First-principles data

At the r2SCAN+rVV10 level, Ba₂ZnSbTe₅ (Cmc2₁) shows an elastic tensor component C44 of 12.6 GPa, an elastic tensor component C55 of 10.7 GPa and an elastic tensor component C66 of 19.6 GPa. According to DFT-r2SCAN, LaPdIrO₆ (P3̄1c) has an elastic tensor component C11 of 235 GPa, an elastic tensor component C12 of 143 GPa, an elastic tensor component C13 of 110 GPa, an elastic tensor component C33 of 163 GPa, an elastic tensor component C44 of 53.4 GPa and an elastic tensor component C15 of 18.9 GPa. According to DFT-r2SCAN, Y₂ScIn₂ (P4/mbm) has an elastic tensor component C11 of 120 GPa, an elastic tensor component C12 of 32.8 GPa, an elastic tensor component C13 of 44.8 GPa, an elastic tensor component C33 of 90.5 GPa, an elastic tensor component C44 of 54.7 GPa and an elastic tensor component C66 of 57.7 GPa. At the DFT-r2SCAN level, Y₄Pd₂Ga₅ (P2/m) shows an elastic tensor component C44 of 49.5 GPa, an elastic tensor component C55 of 34.2 GPa, an elastic tensor component C66 of 38.7 GPa, an elastic tensor component C15 of 0.0 GPa, an elastic tensor component C25 of -1.9 GPa and an elastic tensor component C35 of 2.7 GPa. According to DFT-r2SCAN, V₃Ru₃Pt₂ (Pmmm) has an elastic tensor component C44 of 213 GPa, an elastic tensor component C55 of 160 GPa and an elastic tensor component C66 of 174 GPa. At the r2SCAN+rVV10 level, NbTeI₃ (P2/c) shows an elastic tensor component C11 of 30.3 GPa, an elastic tensor component C12 of 6.1 GPa, an elastic tensor component C13 of 6.9 GPa, an elastic tensor component C22 of 30.1 GPa, an elastic tensor component C23 of 6.9 GPa and an elastic tensor component C33 of 54.4 GPa. According to r2SCAN+rVV10, Ba₂Sb₃ (P2₁/c) has an elastic tensor component C11 of 58.0 GPa, an elastic tensor component C12 of 20.3 GPa, an elastic tensor component C13 of 20.5 GPa, an elastic tensor component C22 of 60.0 GPa, an elastic tensor component C23 of 18.6 GPa and an elastic tensor component C33 of 54.4 GPa. At the DFT-r2SCAN level, Ru₂As₃P (Pm) shows an elastic tensor component C46 of -1.1 GPa. At the DFT-r2SCAN level, Cu₂Zn₃(AsO₄)₄ (P1) shows an elastic tensor component C11 of 85.9 GPa, an elastic tensor component C12 of 21.9 GPa, an elastic tensor component C13 of 39.2 GPa, an elastic tensor component C22 of 62.2 GPa, an elastic tensor component C23 of 37.9 GPa and an elastic tensor component C33 of 155 GPa. At the r2SCAN+rVV10 level, HfSbS₄ (C2/m) shows an elastic tensor component C11 of 37.5 GPa, an elastic tensor component C12 of 11.8 GPa, an elastic tensor component C13 of 33.0 GPa, an elastic tensor component C22 of 123 GPa, an elastic tensor component C23 of 31.9 GPa and an elastic tensor component C33 of 91.2 GPa. At the r2SCAN+U level, CaFe₂Ti₂(PO₄)₆ (R3) shows an elastic tensor component C15 of 0.0 GPa. At the DFT-r2SCAN level, V2ZnAl (P4/mmm) (remark: elastically unstable) shows an elastic tensor component C11 of 253 GPa, an elastic tensor component C12 of 9.7 GPa, an elastic tensor component C13 of 82.1 GPa, an elastic tensor component C33 of 210 GPa, an elastic tensor component C44 of 122 GPa and an elastic tensor component C66 of -20.1 GPa. At the DFT-r2SCAN level, ScZr₃Fe₈ (R3m) shows an elastic tensor component C11 of 248 GPa, an elastic tensor component C12 of 78.7 GPa, an elastic tensor component C13 of 72.0 GPa, an elastic tensor component C33 of 255 GPa, an elastic tensor component C44 of 76.3 GPa and an elastic tensor component C14 of -11.1 GPa. According to DFT-r2SCAN, Ba₅NbN₄F₂ (Amm2) has an elastic tensor component C44 of 14.8 GPa, an elastic tensor component C55 of 21.5 GPa and an elastic tensor component C66 of 23.6 GPa. According to DFT-r2SCAN, MnPd4 (I4/m) has an elastic tensor component C11 of 223 GPa, an elastic tensor component C12 of 128 GPa, an elastic tensor component C13 of 147 GPa, an elastic tensor component C33 of 203 GPa, an elastic tensor component C44 of 85.2 GPa and an elastic tensor component C66 of 65.1 GPa. At the r2SCAN+rVV10 and r2SCAN level, La₃AlS₆ (Cmc2₁) shows an elastic tensor component C11 of 107 GPa, an elastic tensor component C12 of 42.4 GPa, an elastic tensor component C13 of 46.7 GPa, an elastic tensor component C22 of 97.1 GPa, an elastic tensor component C23 of 40.6 GPa and an elastic tensor component C33 of 118 GPa. At the r2SCAN+rVV10 level, Tb₆RhBr₁₀ (P1̄) shows an elastic tensor component C45 of 3.5 GPa, an elastic tensor component C46 of -1.4 GPa and an elastic tensor component C56 of -0.5 GPa. According to r2SCAN+rVV10, Sn₄Sb₂P (R3̄m) has an elastic tensor component C11 of 103 GPa, an elastic tensor component C12 of 32.2 GPa, an elastic tensor component C13 of 28.5 GPa, an elastic tensor component C33 of 79.2 GPa, an elastic tensor component C44 of 41.7 GPa and an elastic tensor component C14 of 13.5 GPa. According to DFT-r2SCAN, BaAu₃Ga (P4/nmm) has an elastic tensor component C11 of 84.8 GPa, an elastic tensor component C12 of 55.6 GPa, an elastic tensor component C13 of 68.3 GPa, an elastic tensor component C33 of 106 GPa, an elastic tensor component C44 of 27.8 GPa and an elastic tensor component C66 of 41.8 GPa. At the r2SCAN+U level, MnCr(PO4)2 (P21/m) shows an elastic tensor component C44 of 61.4 GPa, an elastic tensor component C55 of 62.4 GPa, an elastic tensor component C66 of 26.2 GPa, an elastic tensor component C15 of 1.3 GPa, an elastic tensor component C25 of 0.5 GPa and an elastic tensor component C35 of 4.3 GPa. According to r2SCAN+rVV10 and r2SCAN, Se (C2221) has an elastic tensor component C11 of 40.2 GPa, an elastic tensor component C12 of 2.8 GPa, an elastic tensor component C13 of -0.3 GPa, an elastic tensor component C22 of 18.8 GPa, an elastic tensor component C23 of 17.9 GPa and an elastic tensor component C33 of 25.8 GPa. At the r2SCAN+rVV10 level, C₆H₈F₅NS (P1̄) shows an elastic tensor component C11 of 20.7 GPa, an elastic tensor component C12 of 11.9 GPa, an elastic tensor component C13 of 11.6 GPa, an elastic tensor component C22 of 17.9 GPa, an elastic tensor component C23 of 9.9 GPa and an elastic tensor component C33 of 21.5 GPa. According to r2SCAN+U, CaLaFeO₄ (I4mm) has an elastic tensor component C11 of 253 GPa, an elastic tensor component C12 of 85.3 GPa, an elastic tensor component C13 of 126 GPa, an elastic tensor component C33 of 232 GPa, an elastic tensor component C44 of 82.8 GPa and an elastic tensor component C66 of 70.5 GPa. At the r2SCAN+rVV10 and r2SCAN level, MgGaAlTe₂Se₂ (C2) shows an elastic tensor component C44 of 29.7 GPa, an elastic tensor component C55 of 15.2 GPa, an elastic tensor component C66 of 27.9 GPa, an elastic tensor component C15 of -1.9 GPa, an elastic tensor component C25 of -0.5 GPa and an elastic tensor component C35 of 1.3 GPa.